Calculated properties

MnPtZn (space group Imm2) by DFT (r2SCAN) → magnetic moment 0.0 Bohr magnetons per atom
VO(HPO4)·2H2O (space group P21/c) by r2SCAN+U+rVV10 → magnetic moment 0.0 Bohr magnetons per atom
Ca4C3 (space group C2/m) by DFT (r2SCAN) → magnetic moment 0.0 Bohr magnetons per atom
LaCu3O5C (space group R3m) by r2SCAN+rVV10 → magnetic moment 0.0 Bohr magnetons per atom
boron nitride (BN) (space group P42/mnm) by DFT (r2SCAN) → magnetic moment 0.0 Bohr magnetons per atom
MnLiTl2H6 (space group P-3m1) by r2SCAN+SOC → magnetic moment 0.2 Bohr magnetons per atom
InScLa2O (space group P4/mmm) by DFT (r2SCAN) → magnetic moment 0.1 Bohr magnetons per atom
SrHg3Ti4O12 (space group R3) by HSEsol → magnetic moment 0.0 Bohr magnetons per atom
Be17P7N3S2 (space group P321) by DFT (r2SCAN) → magnetic moment 0.0 Bohr magnetons per atom
Ta6GeBi (space group Pmma) by DFT (r2SCAN) → magnetic moment 0.0 Bohr magnetons per atom
LaSe2O6 (space group C2/c) by DFT (r2SCAN) → magnetic moment 0.0 Bohr magnetons per atom
SnTiZr3 (space group P21/c) by DFT (r2SCAN) → magnetic moment 0.0 Bohr magnetons per atom
CoZnGa (space group P4/nmm) by DFT (r2SCAN) → magnetic moment 0.0 Bohr magnetons per atom
NbFeSn2 (space group I4mm) by DFT (r2SCAN) → magnetic moment 0.0 Bohr magnetons per atom
V7Te12 (space group C2/m) by r2SCAN+rVV10 → magnetic moment 0.0 Bohr magnetons per atom
Ir2Ni (space group Pnma) by DFT (r2SCAN) → magnetic moment 0.4 Bohr magnetons per atom